Simulation summary

r2SCAN predicts that NaH3F4 [#167] has an electron effective mass m* of 0.60 m₀.
r2SCAN+rVV10 gives C13H14N2O6S [P-1] an E above hull of 169 meV/atom, a crystal binding energy relative to isolated atoms of 4.93 eV per atom and a calculated density of 1.70 g cm⁻³.
PBEsol with spin–orbit coupling gives B11 TiAu [P4/nmm] a plasma energy ħω_p along a of 4.4 eV and a ħω_p,c of 2.8 eV.
r2SCAN+rVV10 gives CsZnNpTe3 [Cmcm] a magnitude of ms(Np) with SOC of 3.69 μB and a net spin magnetisation including spin-orbit coupling of 3.88 μB per formula unit.
r2SCAN predicts that SrGa3B4O12 [#155] has an abs(CQ) for Ga of 13.9 MHz and a highest Ga NQR frequency of 6.97 MHz.
r2SCAN+rVV10 with HSE06 band edges predicts that Pnna GeAsSe(001) on P4/nmm WO3(001) has a band offset VBM(GeAsSe) − VBM(WO3) of 1.77 eV and a band offset CBM(GeAsSe) − CBM(WO3) of 2.38 eV.
Measurements on Gd on Si find a Schottky barrier for electrons of 0.37 eV (n-type; contact is a silicide of the listed metal). r2SCAN with HSE06 band edges gives Gd deposited on Si(111) (remark: 4f levels left out) an n-type Schottky barrier height of 0.30 eV and a p-type Schottky barrier height of 0.82 eV.
r2SCAN gives BaSr2CaSe2S2 [P2/m] a hole effective mass mh* harmonically averaged over directions of 0.507 m₀, a highest Gamma-point phonon wavenumber of the calculated cell of 226.4 cm^-1 and a mixing energy relative to BaSr2CaSe4 and BaSr2CaS4 in the P2/m structure of 23.52 meV/atom.
r2SCAN+rVV10 predicts that NdCsS2 [#166] has a Cs 5p orbital occupancy per atom of 6.0, a centroid of the occupied Cs 5p PDOS (E_VBM = 0) of -7.77 eV, a Nd 5d orbital occupancy per atom of 1.8, a S 3p orbital occupancy per atom of 4.9 and a centroid of the occupied S 3p PDOS (E_VBM = 0) of -1.18 eV.
r2SCAN+rVV10 gives cubic TiN(100) grown on body-centered cubic Nb(100) a work of separation of 2.78 J/m2, a minimum atom–atom distance between film and substrate of 2.23 angstrom and a work function difference (TiN minus Nb) of -0.801 eV.
r2SCAN+U+rVV10 predicts that RbNaFe2Br8 [C2/m] has a mean Bader effective charge QB of Rb of 0.88 e, a mean Bader effective charge QB of Na of 0.88 e, a mean Bader effective charge QB of Fe of 1.43 e and a mean Bader effective charge QB of Br of -0.58 e.
r2SCAN gives YHSe [#187] (remark: signs depend on the cell's orientation) a Pockels coefficient r22 of 1.34 pm/V.
r2SCAN gives Cu4Pd7Ti [#164] an Im ε_inter at ħω = 0.5 eV of 78, an Im ε_inter at ħω = 0.75 eV of 51, an Im ε_inter at ħω = 1 eV of 42, an Im ε_inter at ħω = 1.25 eV of 36, an Im ε_inter at ħω = 1.5 eV of 42 and an Im ε_inter at ħω = 2 eV of 27.
r2SCAN+D3(BJ) predicts that NbS [#187] (+0.75% uniaxial strain along [1-100]) has a density of states N(E) averaged over approximately EF ± 0.2 eV of 0.588 states/eV per atom, an average vF of 5.845 10⁵ m/s, a strain energy per atom of 0.722 meV/atom and a uniaxial stress σ (positive in tension) of 1.857 GPa.
r2SCAN predicts that the (10-1) surface of Ba2Cu(OH)6 [P21/c] (ending in H over O, from the bulk band edges) has a surface ionization potential of 4.21 eV.
PBEsol gives Al2Cu4HfSr [#187] a lowest ω_opt(Γ) (< 0 if imaginary) of 77.48 cm^-1, a ρab (phonon-limited, 300 K) of 18.62 μΩ·cm, a phonon-limited electrical resistivity ρc at 300 K of 105.6 μΩ·cm, a total EPC strength λ of 0.326 and an average distance an electron travels between collisions at 300 K of 6.871 nm.
r2SCAN with spin–orbit coupling gives MgBiO3 [#62] (remark: The undoped crystal's own electrons and holes change the coefficient by 10 μV/K or more up to 10²¹ per cm³ at 300 K, up to 10²¹ at 600 K and up to 10²¹ at 900 K, and the second set's often at heavier doping and lower temperature too. Those values hang on the overlap, and on giving electrons and holes the same relaxation time. r2SCAN can close a real gap. HSE06 gives these bands no gap) an intrinsic c-axis thermopower at 300 K of -92 uV/K, an intrinsic c-axis thermopower at 600 K of -80 uV/K and an intrinsic c-axis thermopower at 900 K of -56 uV/K.
r2SCAN predicts that ZnHgSe2 [#26] has a calculated density of 6.792 g cm⁻³, an average nearest-neighbor distance ⟨dNN⟩ of 2.507 angstrom, a unit-cell parameter a of 4.148 angstrom, a b of 7.267 angstrom, a c-axis length of 6.876 angstrom and a mean Se-site bond distance (CN = 4) of 2.567 angstrom.
r2SCAN predicts that ScAgSrSe3 [#12] has an average atomic basin volume of silver from Bader analysis of 21.2 Å^3, an average atomic basin volume of strontium from Bader analysis of 19.3 Å^3, an average atomic basin volume of scandium from Bader analysis of 11.2 Å^3 and an average atomic basin volume of selenium from Bader analysis of 32.0 Å^3.
As measured, the interface of SiC with ZrO2 has a conduction band offset of 1.6 eV (ZrO2's edge is the higher, film, SiC is 4H polytype). r2SCAN+rVV10 with HSE06 band edges gives SiC(110) [F-43m]/t-ZrO2(100) a band offset VBM(SiC) − VBM(ZrO2) of 2.50 eV and a band offset CBM(SiC) − CBM(ZrO2) of -0.97 eV.
r2SCAN gives IrPtBa2N2 [#47] an elastic stiffness constant C44 of 34.2 GPa, an elastic stiffness constant C55 of 30.3 GPa and an elastic stiffness constant C66 of 24.0 GPa.
HSE06 with spin–orbit coupling predicts that p-type carriers in Mg3SeS2 [#9] has a S (300 K, doping 1e+18 cm⁻³) of 638 uV/K, a S (300 K, doping 1e+19 cm⁻³) of 441 uV/K, a S (300 K, doping 1e+20 cm⁻³) of 253 uV/K and a S (300 K, doping 1e+21 cm⁻³) of 96 uV/K.
r2SCAN predicts that Mg2Ca4Sr [#65] has a ρλ along the worst axis of 22.8 ×10⁻¹⁶ Ω m².
r2SCAN+rVV10 with HSE06 band edges predicts that Fm-3m NaCl(100) on P-4m2 Ga2AsP(001) [zincblende (100)] has a band offset VBM(NaCl) − VBM(Ga2AsP) of -3.67 eV and a band offset CBM(NaCl) − CBM(Ga2AsP) of 1.26 eV.
r2SCAN gives Al2MgSiN4 [#121] an elastic stiffness constant C11 of 314 GPa, an elastic stiffness constant C12 of 132 GPa, an elastic stiffness constant C13 of 166 GPa, an elastic stiffness constant C33 of 260 GPa, an elastic stiffness constant C44 of 191 GPa and an elastic stiffness constant C66 of 159 GPa.
HSE06 with spin–orbit coupling gives BiAs3S6 [#11] an undoped Seebeck coefficient at 600 K in the density-of-states scattering model of -823 uV/K and an undoped Seebeck coefficient at 900 K in the density-of-states scattering model of -576 uV/K.
HSE06 gives PtIrCaGe2 [#129] a density of states N(E) averaged over approximately EF ± 0.4 eV of 0.284 states/eV per atom.
G0W0+BSE gives CdB2GeO6 [R-3] (on the lattice of MgB2GeO6) a binding energy of the lowest zero-momentum exciton of 0.599 eV and a n_BSE(589 nm) of 1.857.
r2SCAN+rVV10 predicts that Ba2SiSe4 [Ama2] has a volume of 31.5 A^3/atom.
r2SCAN and r2SCAN+rVV10 predicts that AlInZnSe4 [#82] has a highest longitudinal-optic (LO) polar mode frequency of 401 cm^-1.
r2SCAN+U gives Pu2AgRb3O9 [#164] an E above hull of 68 meV/atom and a calculated density of 6.95 g cm⁻³.
HSE06 gives LiBiMnF6 [P-31c] a maximum magnitude of the atomic-sphere moment μ(Mn) of 4.26 μB.